DFT results

Q: What does DFT-r2SCAN give for In$_{5}$GaAl$_{2}$N$_{4}$P$_{4}$ (Pm)?
A: The cell volume V is 294.3 Å³ and the number of atoms in the cell is 16.

Task: estimate the DFT-HSE06 result for antiperovskite rubidium auride oxide (Pm$\bar{3}$m).
Answer: cell volume V 171.6 Å³ and number of atoms in the cell 5

Q: What does vdW-DF give for ScAu$_{5}$ (P4/mmm) (remark: doubtful: it relaxed to a cell whose proportions differ from the given one's by over 8%)?
A: The cell volume V is 116.8 Å³ and the number of atoms in the cell is 6.

Task: estimate the r²SCAN+rVV10 result for ZnAuGaS$_{3}$ (P1).
Answer: cell volume V 123.0 Å³ and number of formula units Z 1

Q: What does PET-OMAD-S (machine-learned potential) give for chalcopyrite zinc silicon phosphide?
A: The cell volume V (Z = 4) is 299.5 Å³ and the volume per atom is 18.72 Å³.

Q: What does DFT (LDA) give for fergusonite YNbO4 (C2/c)?
A: The cell volume V is 281.6 Å³ and the number of formula units Z is 4.

Q: What does AM05 give for fcc molybdenum?
A: The cell volume V (4 atoms) is 62.12 Å³.

Task: estimate the r²SCAN+rVV10 result for MgHg$_{4}$SeS$_{4}$ (P1).
Answer: cell volume V 255.7 Å³ and number of formula units Z 1

Q: What does DFT (LDA) give for V$_{2}$Mo$_{3}$ (R$\bar{3}$m)?
A: The cell volume V (hexagonal axes) is 210.0 Å³, the number of atoms in the cell is 15 and the volume per atom is 14.00 Å³.

Q: What does DFT (LDA) give for Na$_{2}$ZnO$_{2}$ (Ibam)?
A: The cell volume V is 251.7 Å³, the number of atoms in the cell is 20 and the volume per atom is 12.59 Å³.

Task: estimate the DFT-PBEsol result for CaMgCd2O4 (Cmmm).
Answer: cell volume V (16 atoms) 196.9 Å³ and volume per atom 12.31 Å³

Q: What does r²SCAN+rVV10 give for SbSe (P$\bar{3}$m1)?
A: The cell volume V is 334.3 Å³, the number of formula units Z is 6 and the volume per atom is 27.86 Å³.

Q: What does DFT-r2SCAN give for Ba$_{2}$PdO$_{3}$ (Immm)?
A: The cell volume V (Z = 2) is 210.1 Å³.

Task: estimate the DFT-PBE result for In$_{2}$GaAlO$_{6}$ (R3).
Answer: cell volume V (hexagonal axes, 30 atoms) 334.3 Å³

Task: estimate the DFT-r2SCAN result for HfFeIrIn (F-43m).
Answer: cell volume V (Z = 4) 255.2 Å³ and volume per atom 15.95 Å³

Q: What does DFT-r2SCAN give for Mg$_{2}$SnSiN$_{4}$ (Pmn2$_{1}$)?
A: The cell volume V (16 atoms) is 193.8 Å³.

Task: estimate the DFT-r2SCAN result for CuZn2AlSe4 (I-42m).
Answer: cell volume V (16 atoms) 354.2 Å³

Q: What does DFT-r2SCAN give for disilicon dinitride oxide (Pbcn)?
A: The cell volume V (20 atoms) is 237.8 Å³ and the volume per atom is 11.89 Å³.

Q: What does DFT-PBEsol give for LiFeN (P6$_{3}$mc)?
A: The cell volume V (Z = 2) is 62.76 Å³ and the volume per atom is 10.46 Å³.

Q: What does r²SCAN+rVV10 give for KPt2Se3 (P-3m1)?
A: The cell volume V (Z = 2) is 302.0 Å³ and the volume per atom is 25.17 Å³.

Q: What does GFN1-xTB (tight binding) give for GeSi5C5Sn (P3m1)?
A: The cell volume V (12 atoms) is 156.6 Å³ and the volume per atom is 13.05 Å³.

Q: What does r²SCAN+rVV10 give for Zr$_{3}$TiO$_{8}$ (P2$_{1}$)?
A: The cell volume V (24 atoms) is 268.3 Å³.

Task: estimate the MACE-MPA-0 (machine-learned potential) result for Y$_{3}$InO (Pm$\bar{3}$m).
Answer: cell volume V 112.2 Å³, number of atoms in the cell 5 and volume per atom 22.44 Å³

Q: What does MACE-MPA-0 (machine-learned potential) give for Pb$_{2}$SnS$_{3}$ (I4/mmm)?
A: The cell volume V (Z = 2) is 318.0 Å³ and the volume per atom is 26.50 Å³.